HSE predicts that Sn7C in Cm, No. 8 has a cell volume (16 atoms) of 471.0 Å³. r²SCAN predicts that HfTiGe in I4/mmm has a cell volume V of 213.0 Å³, a number of formula units Z of 4 and a volume per atom of 17.75 Å³. r²SCAN predicts that InGaAl2Sb4 in P-4m2 has a unit-cell volume of 245.2 Å³ and a number of formula units Z of 1. DFT-LDA gives HfZrC2 in P4/mmm a conventional cell volume of 48.84 Å³ and a number of atoms in the cell of 4. SevenNet-0 (machine-learned potential) predicts that Co3Ir in Pmm2, No. 25 has a cell volume V (4 atoms) of 46.86 Å³. SevenNet-0 (machine-learned potential) gives Cd2Bi2O7 in C2/m a conventional cell volume (Z = 2) of 391.1 Å³ and a volume per atom of 17.78 Å³. GGA-PBEsol predicts that HNiS2 in Cmcm has a unit cell volume of 221.3 Å³ and a number of atoms in the cell of 16. MACE-MPA-0 (machine-learned potential) predicts that InCu5 in P-3m1 has a conventional cell volume (Z = 1) of 85.78 Å³. r²SCAN predicts that WNiP in P-62m, No. 189 has a volume of the unit cell of 109.4 Å³, a number of atoms in the cell of 9 and a volume per atom of 12.15 Å³. SevenNet-l3i5 (machine-learned potential) predicts that Mg2ZnO3 in P4/nmm has a unit cell volume (Z = 2) of 118.1 Å³. optB88-vdW gives WReS2Te2 in P3m1, No. 156 a unit cell volume (6 atoms) of 131.9 Å³. HISS predicts that Ti2ZrRuN4 in P-6m2, No. 187 has a volume of the conventional unit cell (Z = 1) of 83.15 Å³ and a volume per atom of 10.39 Å³. r²SCAN predicts that BaMg2Ge2 in I4/mmm, No. 139 has a unit cell volume (Z = 2) of 247.2 Å³. r²SCAN predicts that LaRhAl4Si2 in P4/mmm, No. 123 has a conventional cell volume (8 atoms) of 144.9 Å³ and a volume per atom of 18.11 Å³. r²SCAN predicts that SrMg4Ag2 in P42/mnm, No. 136 has a cell volume (14 atoms) of 331.9 Å³. DFT-LDA predicts that Hf2ZrNbO8 in Pmm2, No. 25 has a unit cell volume (12 atoms) of 125.3 Å³.